Computed values

r2SCAN+rVV10 shifted to the HSE06 gap gives Pr2H2Br3Cl (P3m1) (remark: 4f levels left out) an onset of direct absorption at 1 per μm of 4.78 eV, a computed onset above band gap of 0.04 eV, an onset of direct absorption at 10 per μm of 4.83 eV, a direct absorption at 589 nm of 0.00 per μm and an efficiency of an ideal solar cell 0.5 μm thick by direct absorption of 0.0 %.
DFT (r2SCAN) predicts that Ba2BiTeO6 (Fm-3m) has a mean Bader charge (Ba) of 1.61 e, a mean Bader charge (Bi) of 1.90 e, a mean Bader charge (Te) of 2.80 e and a mean Bader charge (O) of -1.32 e.